Computed values

Crystal	Space group	Functional	Volume of the unit cell (Z = 2) [Å³]	Volume per atom [Å³]
Ba2BiAs5	Cm	MACE-MPA-0 (machine-learned potential)	477.7	29.85